| Compound | Space group | Theory | Unit cell volume (10 atoms) [Å³] |
|---|---|---|---|
| Sc3SiSe | P21/m | DFT (PBEsol) | 211.5 |